compound & space group & functional & remark & result \\
\hline
GeSi2 & P-3m1 & SCAN+rVV10 & - & cell volume V 123.6 Å³; number of formula units Z 2 \\
scheelite VPrO$_{4}$ & - & r²SCAN+U & - & cell volume V 315.4 Å³; number of formula units Z 4; volume per atom 13.14 Å³ \\
BeCo$_{3}$ScB & P6/mmm & r2SCAN & - & cell volume V (Z = 2) 130.3 Å³; volume per atom 10.86 Å³ \\
Fe$_{2}$O$_{3}$ & R$\bar{3}$c & PBE & - & cell volume V (hexagonal axes) 264.1 Å³; number of formula units Z 6 \\
Co$_{2}$SrBP & I4mm & r²SCAN+rVV10 & - & cell volume V (Z = 2) 146.6 Å³ \\
ZrCoN$_{2}$Cl & F222 & MACE-MPA-0 (machine-learned potential) & doubtful: it relaxed to a cell whose proportions differ from the given one's by over 8% & cell volume V (Z = 4) 296.5 Å³; volume per atom 14.82 Å³ \\
In$_{2}$Al$_{5}$As$_{4}$Bi$_{3}$ & R3m & PBEsol & - & cell volume V (hexagonal axes) 1177 Å³; number of atoms in the cell 42; volume per atom 28.02 Å³ \\
RuMo$_{4}$Ti$_{5}$ & P4/mmm & HISS & - & cell volume V 152.1 Å³; number of formula units Z 1; volume per atom 15.21 Å³ \\
Pt$_{2}$FeMn & I$\bar{4}$m2 & PBEsol & not the ground state & cell volume V 111.1 Å³; number of formula units Z 2 \\
TaLiO$_{2}$ & R3m & r2SCAN & - & cell volume V (hexagonal axes) 115.1 Å³; number of atoms in the cell 12 \\
TcAu$_{7}$HgSb$_{7}$F$_{48}$ & P$\bar{1}$ & r²SCAN+rVV10 & - & cell volume V (Z = 1) 947.8 Å³ \\
VZr$_{4}$HfN$_{6}$ & P3m1 & r2SCAN & not the ground state; doubtful & cell volume V 137.1 Å³; number of atoms in the cell 12 \\
AlAu$_{2}$Ba$_{6}$ & Fmmm & PET-OMAD-S (machine-learned potential) & - & cell volume V 1451 Å³; number of formula units Z 4 \\
AlB2-type VB$_{2}$ & - & WC & - & cell volume V (Z = 1) 23.21 Å³ \\
VTa$_{2}$Si$_{2}$Ge & Cmmm & SG4 & - & cell volume V 178.9 Å³; number of atoms in the cell 12; volume per atom 14.91 Å³ \\
Li & Fm$\bar{3}$m & PBEsol & - & cell volume V 79.95 Å³; number of atoms in the cell 4; volume per atom 19.99 Å³ \\
Ag$_{4}$AuHf & F$\bar{4}$3m & r2SCAN & - & cell volume V (Z = 4) 431.8 Å³ \\
Cr$_{2}$MoWC$_{2}$ & Pm & PBEsol & - & cell volume V 65.74 Å³; number of formula units Z 1 \\
C15 CaNi2 & Fd-3m & PET-OMat-S (machine-learned potential) & - & cell volume V (Z = 8) 368.8 Å³ \\
SrRb$_{4}$As$_{2}$ & Pnma & r²SCAN+rVV10 & - & cell volume V 1131 Å³; number of formula units Z 4; volume per atom 40.41 Å³ \\
AlN & P$\bar{6}$m2 & PET-OMat-S (machine-learned potential) & - & cell volume V (Z = 1) 17.86 Å³ \\
IrSrSiGe$_{2}$ & Fmm2 & PBEsol & - & cell volume V (20 atoms) 385.8 Å³ \\
MnP-type NiSi & - & PET-MAD-S 1.6 (machine-learned potential) & - & cell volume V (8 atoms) 95.47 Å³ \\
Pb$_{2}$AgAs$_{3}$ & Cc & PBEsol & - & cell volume V 699.4 Å³; number of atoms in the cell 24; volume per atom 29.14 Å³ \\
In$_{2}$ScAlN$_{4}$ & P2/m & mBEEF & - & cell volume V 90.26 Å³; number of formula units Z 1; volume per atom 11.28 Å³ \\
AlInPd$_{2}$ & P2$_{1}$ & r2SCAN & - & cell volume V 129.6 Å³; number of formula units Z 2; volume per atom 16.20 Å³ \\
Mg5SSeTe3 & R3m & BEEF-vdW & - & cell volume V (hexagonal axes) 921.8 Å³; number of formula units Z 3 \\
Al$_{5}$Co$_{4}$Nb & P4/mmm & SCAN & - & cell volume V (Z = 1) 121.7 Å³ \\
LiSbS$_{2}$ & R$\bar{3}$m & PBE+D3 & - & cell volume V (hexagonal axes) 240.3 Å³; number of atoms in the cell 12 \\
Zr$_{2}$Rh & I4/mcm & HISS & - & cell volume V 239.7 Å³; number of formula units Z 4 \\
orthorhombic MgGeN2 & Pna21 & r2SCAN & - & cell volume V (16 atoms) 187.8 Å³; volume per atom 11.74 Å³ \\
cubic CaF$_{2}$ & - & PBE+D3(BJ) & - & cell volume V 164.2 Å³; number of formula units Z 4 \\